Simulation summary

We ran r²SCAN, harmonic, at constant volume on Al₂Sc [P6/mmm] and found that its harmonic heat capacity CV at 298 K (r2SCAN) is 66.3 J/(mol K).

We ran r²SCAN, harmonic, at constant volume on Na₄Ni₉O₁₆Zn₃ [P1̄] and found that its harmonic heat capacity CV at 298 K (r2SCAN) is 637 J/(mol K).